{"compound": "Mo1 Nb2 Ru1", "space_group": "P4/mmm, No. 123", "method": "PBEsol+SOC", "calculated bandgap energy [eV]": 0.00}
{"compound": "Al3 Li1", "space_group": "P63/mmc, No. 194", "method": "r²SCAN", "calculated bandgap energy [eV]": 0.00}